Computed values

r2SCAN meta-GGA gives Rh₅AuZn₆ intermetallic (Immm) a real part of the dielectric function at 633 nm of -1.5 and an ε2 at 633 nm of 18.